Simulation summary

Task: estimate the DFT (PBEsol) result for K2CuAuCl6 (I4/mmm).
Answer: unit cell volume 500.8 Å³, number of formula units Z 2 and volume per atom 25.04 Å³

Q: What does r2SCAN meta-GGA give for Na₂Mg₃W₅N₁₀ (#160)?
A: The unit cell volume (hexagonal axes, Z = 3) is 613.2 Å³.

Q: What does r2SCAN+rVV10 give for Ag₂PSe₅ (#1)?
A: The volume of the unit cell (Z = 1) is 196.2 Å³.

Q: What does MACE-MPA-0 (machine-learned potential) give for NaNGeO (#160)?
A: The cell volume (hexagonal axes, Z = 3) is 247.2 Å³ and the volume per atom is 20.60 Å³.

Q: What does DFT (PBEsol) give for MnRuIrGa (#160)?
A: The volume of the unit cell (hexagonal axes, Z = 3) is 158.7 Å³.

Q: What does r2SCAN meta-GGA give for Sc₂Mn₃Ni (#12)?
A: The conventional cell volume is 191.6 Å³ and the number of atoms in the cell is 12.

Task: estimate the PBE+D3(BJ) result for GaAlO₃ (#160).
Answer: cell volume (hexagonal axes, Z = 3) 155.7 Å³ and volume per atom 10.38 Å³

Task: estimate the r2SCAN+SOC result for Ta₃MoC₄ (#166).
Answer: unit-cell volume (hexagonal axes, Z = 3) 261.9 Å³

Task: estimate the PET-OMAD-S (machine-learned potential) result for Nb3Ru6InGa2 (Immm).
Answer: unit cell volume (24 atoms) 355.2 Å³

Task: estimate the r2SCAN meta-GGA result for Li₅BaF₇ (#159).
Answer: cell volume V 285.2 Å³ and number of formula units Z 2

Task: estimate the r2SCAN meta-GGA result for Sr₃GaN₃ (#176).
Answer: unit cell volume 268.4 Å³ and number of atoms in the cell 14

Task: estimate the r2SCAN+rVV10 result for MgCd₃Se₄ (#121).
Answer: volume of the conventional unit cell 444.3 Å³ and number of formula units Z 2

Q: What does r2SCAN meta-GGA give for SnPbSi₄C₅Ge (#8)?
A: The cell volume V is 332.1 Å³, the number of formula units Z is 2 and the volume per atom is 13.84 Å³.

Q: What does r2SCAN meta-GGA give for CsCl-type ScZn?
A: The volume of the conventional unit cell (2 atoms) is 36.94 Å³ and the volume per atom is 18.47 Å³.

Task: estimate the PET-OMat-S (machine-learned potential) result for NaVSe2 (R-3m).
Answer: unit cell volume (hexagonal axes) 254.6 Å³ and number of atoms in the cell 12

Task: estimate the rev-vdW-DF2 result for GaBiSe₂Te (#156).
Answer: unit-cell volume (5 atoms) 135.6 Å³

Task: estimate the r2SCAN meta-GGA result for CeCo₂GeSi (#107).
Answer: unit cell volume 158.7 Å³ and number of atoms in the cell 10

Task: estimate the r2SCAN meta-GGA result for Mo₃Ga₂B₄ (#71).
Answer: volume of the conventional unit cell 191.0 Å³ and number of atoms in the cell 18

Q: What does HISS+SOC give for YZr₂Rh (#99) (remark: doubtful: it relaxed to a cell whose proportions differ from the given one's by over 8%)?
A: The unit cell volume is 91.22 Å³ and the number of atoms in the cell is 4.

Q: What does r2SCAN meta-GGA give for K₃NpO₄(O₂) (#14)?
A: The conventional cell volume is 340.2 Å³ and the number of formula units Z is 2.

Q: What does MACE-MPA-0 (machine-learned potential) give for ZrMoP (#189)?
A: The volume of the conventional unit cell (9 atoms) is 143.5 Å³.

Task: estimate the DFT (PBE) result for Rb₂SeCl₆ (#225).
Answer: unit-cell volume (Z = 4) 1103 Å³

Q: What does vdW-DF3-opt2 give for CdMg₂S₂Se (#44)?
A: The unit cell volume is 296.1 Å³ and the number of formula units Z is 2.

Task: estimate the r2SCAN+rVV10 result for NaPaF₆ (#84).
Answer: volume of the unit cell (Z = 2) 217.8 Å³

Q: What does DFT-LDA give for ZrTiPdPtSi2 (I212121)?
A: The cell volume (Z = 4) is 410.9 Å³.

Q: What does r2SCAN meta-GGA give for MoN4 (P312)?
A: The unit cell volume is 357.5 Å³ and the number of formula units Z is 5.

Task: estimate the r2SCANh+SOC result for InAl3P2Sb2 (P-4m2).
Answer: unit cell volume 207.0 Å³, number of atoms in the cell 8 and volume per atom 25.88 Å³

Q: What does DFT (PBEsol) give for n = 3 Ruddlesden–Popper Sr₄Ti₃O₁₀?
A: The unit cell volume is 423.1 Å³ and the number of formula units Z is 2.

Task: estimate the MACE-MPA-0 (machine-learned potential) result for Sr₂RuPbO₆ (#123).
Answer: unit cell volume (10 atoms) 142.5 Å³

Task: estimate the r2SCAN meta-GGA result for ZnSc4C2S (P-6m2).
Answer: conventional cell volume (Z = 1) 131.7 Å³

Task: estimate the MACE-MPA-0 (machine-learned potential) result for Pb2HgGa2O6 (R-3m).
Answer: unit-cell volume (hexagonal axes) 582.6 Å³, number of atoms in the cell 33 and volume per atom 17.66 Å³

Q: What does PET-OMat-S (machine-learned potential) give for HgMg4SeTe4 (Cm)?
A: The cell volume (20 atoms) is 668.3 Å³.